compound	theory	remark	result
melt-quenched amorphous Sb<sub>27</sub>Ge<sub>7</sub>Te<sub>66</sub>	r2SCAN+rVV10	a learned potential made the glass; this method failed its lab check; its conductivities tend to be low	AF thermal conductivity at 600 K 0.155 W/mK
melt-quenched amorphous As<sub>30</sub>Te<sub>26</sub>S<sub>24</sub>Se<sub>20</sub>	r2SCAN+rVV10	a learned potential made the glass; this method failed its lab check; its conductivities tend to be low	AF thermal conductivity at 100 K 0.129 W/mK; AF thermal conductivity at 150 K 0.135 W/mK; AF thermal conductivity at 200 K 0.138 W/mK; AF thermal conductivity at 250 K 0.139 W/mK; AF thermal conductivity at 400 K 0.141 W/mK; AF thermal conductivity at 500 K 0.142 W/mK
melt-quenched amorphous Ge<sub>13</sub>Se<sub>57</sub>S<sub>30</sub>	r2SCAN+rVV10	a learned potential made the glass; this method failed its lab check; its conductivities tend to be low	AF thermal conductivity at 100 K 0.115 W/mK; AF thermal conductivity at 150 K 0.121 W/mK; AF thermal conductivity at 200 K 0.124 W/mK; AF thermal conductivity at 250 K 0.125 W/mK; AF thermal conductivity at 400 K 0.127 W/mK; AF thermal conductivity at 500 K 0.127 W/mK
melt-quenched amorphous 77SiO<sub>2</sub>-23ZrO<sub>2</sub> (mol%)	r2SCAN+rVV10	a learned potential made the glass; this method failed its lab check; its conductivities tend to be low	AF thermal conductivity at 100 K 0.408 W/mK; AF thermal conductivity at 150 K 0.549 W/mK; AF thermal conductivity at 200 K 0.645 W/mK; AF thermal conductivity at 250 K 0.715 W/mK; AF thermal conductivity at 400 K 0.843 W/mK; AF thermal conductivity at 500 K 0.891 W/mK
amorphous Ta38Al31Hf31 oxide	r2SCAN+rVV10	a learned potential made the glass; this method failed its lab check; its conductivities tend to be low	AF thermal conductivity at 600 K 0.897 W/mK
amorphous Hf47Si31Zr22 oxynitride with 33% N	r2SCAN+rVV10	a learned potential made the glass; this method failed its lab check; its conductivities tend to be low	AF thermal conductivity at 100 K 0.347 W/mK; AF thermal conductivity at 150 K 0.485 W/mK; AF thermal conductivity at 200 K 0.593 W/mK; AF thermal conductivity at 250 K 0.675 W/mK; AF thermal conductivity at 400 K 0.816 W/mK; AF thermal conductivity at 500 K 0.863 W/mK
melt-quenched amorphous Si<sub>30</sub>C<sub>70</sub> (2.770 g/cc)	r2SCAN+rVV10	a learned potential made the glass; this method failed its lab check; its conductivities tend to be low	AF thermal conductivity at 100 K 0.456 W/mK; AF thermal conductivity at 150 K 0.738 W/mK; AF thermal conductivity at 200 K 0.949 W/mK; AF thermal conductivity at 250 K 1.10 W/mK; AF thermal conductivity at 400 K 1.34 W/mK; AF thermal conductivity at 500 K 1.42 W/mK
amorphous Ta80Al12Nb8 oxide	r2SCAN+rVV10	a learned potential made the glass; this method failed its lab check; its conductivities tend to be low	AF thermal conductivity at 100 K 0.345 W/mK; AF thermal conductivity at 150 K 0.465 W/mK; AF thermal conductivity at 200 K 0.552 W/mK; AF thermal conductivity at 250 K 0.617 W/mK; AF thermal conductivity at 400 K 0.731 W/mK; AF thermal conductivity at 500 K 0.771 W/mK
melt-quenched amorphous 80.8SnO<sub>2</sub>-15.5ZnO-3.6Ga<sub>2</sub>O<sub>3</sub> (mol%)	r2SCAN+rVV10	a learned potential made the glass; this method failed its lab check; its conductivities tend to be low	AF thermal conductivity at 600 K 0.913 W/mK
melt-quenched amorphous 75Ta<sub>2</sub>O<sub>5</sub>-25La<sub>2</sub>O<sub>3</sub> (mol%)	r2SCAN+rVV10	a learned potential made the glass; this method failed its lab check; its conductivities tend to be low	AF thermal conductivity at 600 K 0.807 W/mK
melt-quenched amorphous Si<sub>68</sub>H<sub>20</sub>N<sub>12</sub> (2.341 g/cc)	r2SCAN+rVV10	a learned potential made the glass; this method failed its lab check; its conductivities tend to be low	AF thermal conductivity at 600 K 0.711 W/mK
melt-quenched amorphous H<sub>40</sub>Si<sub>37</sub>B<sub>18</sub>C<sub>5</sub> (2.195 g/cc)	r2SCAN+rVV10	a learned potential made the glass; the alloy has partly unmixed; this method failed its lab check; its conductivities tend to be low	AF thermal conductivity at 600 K 0.682 W/mK
melt-quenched amorphous 65Ta<sub>2</sub>O<sub>5</sub>-35Ga<sub>2</sub>O<sub>3</sub> (mol%)	r2SCAN+rVV10	a learned potential made the glass; this method failed its lab check; its conductivities tend to be low	AF thermal conductivity at 600 K 0.752 W/mK
melt-quenched amorphous 91.3SiO<sub>2</sub>-5.4Al<sub>2</sub>O<sub>3</sub>-3.3B<sub>2</sub>O<sub>3</sub> (mol%)	r2SCAN+rVV10	a learned potential made the glass; this method failed its lab check; its conductivities tend to be low	AF thermal conductivity at 100 K 0.480 W/mK; AF thermal conductivity at 150 K 0.665 W/mK; AF thermal conductivity at 200 K 0.794 W/mK; AF thermal conductivity at 250 K 0.887 W/mK; AF thermal conductivity at 400 K 1.05 W/mK; AF thermal conductivity at 500 K 1.11 W/mK
melt-quenched amorphous 73Ta<sub>2</sub>O<sub>5</sub>-27La<sub>2</sub>O<sub>3</sub> (mol%)	r2SCAN+rVV10	a learned potential made the glass; this method failed its lab check; its conductivities tend to be low	AF thermal conductivity at 600 K 0.744 W/mK
amorphous Sb29Ge20Te44Se7	r2SCAN+rVV10	a learned potential made the glass; this method failed its lab check; its conductivities tend to be low	AF thermal conductivity at 600 K 0.165 W/mK